Calculated properties

[GFN1-xTB (tight binding)] SnSi₅Ge₁₀ (#44): formation energy referenced to the Amm2 phases of Sn₃Ge₅ and Si₃Ge₅ = 8.644 meV atom⁻¹